First-principles data

r²SCAN gives YBi2O4F (space group P4/mmm) a distance to the convex hull of 30 meV atom⁻¹, an E_coh per atom of 4.97 eV/atom, a ρ_calc of 7.94 g/cm^3 and a formation energy with SOC of -2.242 eV/atom.
r²SCAN+U+rVV10 predicts that Tl2VI2Br4 (space group Immm) has a distance to the convex hull of 79 meV atom⁻¹, a ρ_calc of 5.94 g/cm^3 and a formation energy with SOC of -0.727 eV/atom.
r²SCAN predicts that CaIr(BO3)2 (space group R-3) has a distance to the convex hull of 91 meV atom⁻¹, an E_coh per atom of 6.11 eV/atom, a ρ_calc of 5.48 g/cm^3, a formation energy with SOC of -2.263 eV/atom and a cohesion energy calculated with SO coupling of 6.05 eV/atom.
r²SCAN+U gives GaV2O5 (space group C2/c) a distance to the convex hull of 112 meV atom⁻¹ and a ρ_calc of 4.40 g/cm^3.
r²SCAN+rVV10 gives HgSb4S8 (space group C2/c) a distance to the convex hull of 0.0 meV atom⁻¹, an E_coh per atom of 3.10 eV/atom, a ρ_calc of 5.00 g/cm^3 and a formation energy with SOC of -0.287 eV/atom. Experiment gives HgSb4S8 (C2/c) a density of 5 g/cm³ (livingstonite).
r²SCAN+U gives LaCoIrO6 (space group P312) a distance to the convex hull of 8 meV atom⁻¹, a ρ_calc of 7.01 g/cm^3 and a formation energy with SOC of -1.812 eV/atom.
r²SCAN gives MgAuF6 (space group R-3) a distance to the convex hull of 66 meV atom⁻¹, an E_coh per atom of 3.36 eV/atom, a ρ_calc of 5.48 g/cm^3 and a formation energy with SOC of -2.080 eV/atom.
r²SCAN gives Cs2W(O2)4 (space group P2_1/c) a distance to the convex hull of 268 meV atom⁻¹, an E_coh per atom of 4.17 eV/atom, a ρ_calc of 4.79 g/cm^3 and a formation energy with SOC of -1.249 eV/atom.